Calculated properties

formula; space group; functional; result
Mo4Co2NiAg; Pmm2; DFT (PBEsol); "cell volume 213.8 Å³; number of formula units Z 2; volume per atom 13.36 Å³"
cubic perovskite LaAlO3; -; PBEsol+D3; "cell volume 53.34 Å³; number of atoms in the cell 5"
CaBe3O4; P-62c; r2SCAN meta-GGA; "cell volume (16 atoms) 155.8 Å³; volume per atom 9.740 Å³"
Cu2Al3Ge; R3m; r2SCAN meta-GGA; "cell volume (hexagonal axes) 282.2 Å³; number of formula units Z 3"